Within rev-vdW-DF2, Hf3CrSe8 [P-3m1, No. 164] is found to have a cell volume V of 282.4 Å³ and a number of formula units Z of 1.

Cr2NbN3 [Immm] was studied in r²SCAN, where its volume of the unit cell (12 atoms) equals 115.0 Å³.

Within PET-OMat-S (machine-learned potential), In6AsSb5 [P-4m2, No. 115] is found to have a unit cell volume of 423.9 Å³, a number of formula units Z of 1 and a volume per atom of 35.32 Å³.

Within r²SCAN, ZrTiVN3 [P3m1, No. 156] is found to have a cell volume of 60.48 Å³ and a number of formula units Z of 1.

perovskite-type rubidium tantalate was studied in r2SCANh, where its unit cell volume (5 atoms) equals 65.10 Å³.

Y4P3Bi [Cmmm] was studied in GGA-PBEsol, where its unit cell volume (Z = 2) equals 382.3 Å³.

ScTiAuGa [P4mm, No. 99] was studied in MACE-MPA-0 (machine-learned potential), where its volume of the unit cell equals 70.92 Å³ and its number of formula units Z equals 1.

Li4BN2(N3) [P4/mmm] was studied in r²SCAN, where its volume of the unit cell equals 123.2 Å³ and its number of formula units Z equals 1.

Mo2BP [P6_3/mmc, No. 194] was studied in PET-OMAD-S (machine-learned potential), where its unit-cell volume (8 atoms) equals 101.4 Å³ and its volume per atom equals 12.67 Å³.

Within r²SCAN, rubidium hexafluorotantalate [Fm-3m, No. 225] is found to have a unit cell volume of 840.8 Å³, a number of atoms in the cell of 32 and a volume per atom of 26.27 Å³.

berlinite (aluminum phosphate) was studied in SevenNet-0 (machine-learned potential), where its conventional cell volume equals 248.0 Å³ and its number of atoms in the cell equals 18.

ZrVMo2N4 [P2/m] was studied in HSE, where its unit cell volume equals 79.69 Å³ and its number of atoms in the cell equals 8.

Within r²SCAN, Ca6Pd2Al [Immm] is found to have a volume of the unit cell of 1047 Å³ and a number of formula units Z of 4.

K2MnPt3Se6 [R-3m, No. 166] was studied in r2SCAN+rVV10, where its unit cell volume (hexagonal axes) equals 883.1 Å³, its number of formula units Z equals 3 and its volume per atom equals 24.53 Å³.

Within r²SCAN, Lu2O2Te [Pnma, No. 62] is found to have a unit-cell volume (Z = 4) of 355.0 Å³.

Within GGA-PBEsol, HfGeAs [P4/nmm, No. 129] is found to have a unit-cell volume (6 atoms) of 108.1 Å³.